r²SCAN predicts that ScAg2Sb in P4/mmm has a mean Bader charge (Sc) of 1.52 e, a mean Bader charge (Ag) of -0.32 e and a mean Bader charge (Sb) of -0.88 e. r²SCAN+U gives Fe2VF6 in P42/mnm a formation energy of -2.69 eV per atom. r²SCAN + spin-orbit coupling gives Rb3MoO3F3 in R3 a valence spin splitting of 0.00 meV and a conduction spin splitting of 0.00 meV. r²SCAN + spin-orbit coupling predicts that Pd5InP in P4/mmm, No. 123 (remark: The undoped crystal's own electrons and holes change the coefficient by 10 μV/K or more up to 10²¹ per cm³ at 300 K, up to 10²¹ at 600 K and up to 10²¹ at 900 K, and the second set's often at heavier doping and lower temperature too. Those values, of which some even have their sign reversed, hang on the overlap, and on giving electrons and holes the same relaxation time. r2SCAN can close a real gap) has a undoped Seebeck coefficient with scattering by density of states (300 K) of 4 μV/K, a undoped Seebeck coefficient with scattering by density of states (600 K) of 9 μV/K and a undoped Seebeck coefficient with scattering by density of states (900 K) of 11 μV/K.